* magnesium nickel fluoride MgNi<sub>2</sub>F<sub>6</sub> (#162), temperature: 600 K: r2SCAN+U median mean free path of heat carriers 9.0 nm, median group velocity of heat-carrying phonons 2.9 km/s, median phonon lifetime (heat-carrying modes) 2.7 ps
* BiP<sub>3</sub>O<sub>9</sub> (#14), temperature: 600 K: DFT (r2SCAN) median mean free path of heat carriers 6.1 nm, median group velocity of heat-carrying phonons 2.0 km/s
* tin vanadium oxide SnVO<sub>4</sub> (#65), temperature: 600 K: r2SCAN+U median mean free path of heat carriers 12 nm, median group velocity of heat-carrying phonons 4.0 km/s, median phonon lifetime (heat-carrying modes) 2.8 ps
* W<sub>3</sub>MoSe<sub>4</sub>S<sub>4</sub> (#187), temperature: 300 K: r2SCAN+rVV10 median mean free path of heat carriers 230 nm, median group velocity of heat-carrying phonons 2.8 km/s, median phonon lifetime (heat-carrying modes) 56 ps
* TiO<sub>2</sub>(B), temperature: 600 K: DFT (r2SCAN) median mean free path of heat carriers 17 nm, median group velocity of heat-carrying phonons 3.8 km/s, median phonon lifetime (heat-carrying modes) 3.3 ps
* LaAu<sub>2</sub>(SO<sub>4</sub>)<sub>4</sub> (#12), temperature: 300 K: DFT (r2SCAN) median mean free path of heat carriers 18 nm, median group velocity of heat-carrying phonons 2.1 km/s, median phonon lifetime (heat-carrying modes) 8.3 ps
* scandium hafnium tantalum oxide ScHfTaO<sub>6</sub> (#102), temperature: 300 K: DFT (r2SCAN) median mean free path of heat carriers 44 nm, median group velocity of heat-carrying phonons 3.1 km/s, median phonon lifetime (heat-carrying modes) 12 ps
* Cu(IO<sub>3</sub>)<sub>2</sub>·2H<sub>2</sub>O (#14), temperature: 300 K: r2SCAN+rVV10 median mean free path of heat carriers 15 nm, median group velocity of heat-carrying phonons 2.2 km/s, median phonon lifetime (heat-carrying modes) 7.0 ps
* barium copper oxide Ba<sub>2</sub>Cu<sub>2</sub>O<sub>5</sub> (#33), temperature: 600 K: DFT (r2SCAN) median mean free path of heat carriers 17 nm, median group velocity of heat-carrying phonons 1.7 km/s, median phonon lifetime (heat-carrying modes) 8.0 ps
* barium manganese hafnium oxide Ba<sub>3</sub>Mn<sub>2</sub>HfO<sub>9</sub> (#194), temperature: 600 K: r2SCAN+U median mean free path of heat carriers 32 nm, median group velocity of heat-carrying phonons 3.1 km/s, median phonon lifetime (heat-carrying modes) 7.3 ps
* nickel palladium fluoride Ni<sub>2</sub>PdF<sub>8</sub> (#12), temperature: 600 K: r2SCAN+U median mean free path of heat carriers 13 nm, median group velocity of heat-carrying phonons 2.6 km/s, median phonon lifetime (heat-carrying modes) 4.3 ps
* Hg<sub>2</sub>As<sub>3</sub>Br (#15), temperature: 600 K: r2SCAN+rVV10 median mean free path of heat carriers 5.7 nm, median group velocity of heat-carrying phonons 1.3 km/s, median phonon lifetime (heat-carrying modes) 4.2 ps